formula, symmetry, theory, result
rhombohedral ordered In0.75Al0.25Bi, "R3m, no. 160", PET-OMat-S (machine-learned potential), "cell volume V (hexagonal axes, 24 atoms) 926.4 Å³"
rhombohedral Ca2BiBr, "R-3m, no. 166", optB88-vdW, "cell volume V (hexagonal axes, Z = 3) 397.4 Å³"
Cs3Rb2CuSbAs, R3m, DFT-PBEsol, cell volume V (hexagonal axes) 912.5 Å³; number of atoms in the cell 24
orthorhombic BaZrTe3, "Pnma, no. 62", DFT-r2SCAN, cell volume V 686.9 Å³; number of atoms in the cell 20
tetragonal LaCuBi2, "I4/mmm, no. 139", DFT-r2SCAN, cell volume V 430.7 Å³; number of atoms in the cell 16
monoclinic K5Ti3O6F5, "P2_1/m, no. 11", r²SCAN+rVV10, cell volume V 538.1 Å³; number of atoms in the cell 38; volume per atom 14.16 Å³
tetragonal Cu24NiSn4W3S32, "I-42m, no. 121", DFT-r2SCAN, cell volume V 2378 Å³; number of formula units Z 2; volume per atom 18.58 Å³
orthorhombic KBaPt, "Cmcm, no. 63", DFT-PBE, cell volume V 504.6 Å³; number of atoms in the cell 12; volume per atom 42.05 Å³